Calculated properties

At the DFT (r2SCAN) level, La2Au3InGe4 in P-4m2 shows a L* (CIELAB colour) of 80, a CIE a* of 0.00, a CIELAB b* (+ yellow, − blue) of 0.00 and a C*_ab of 0.00.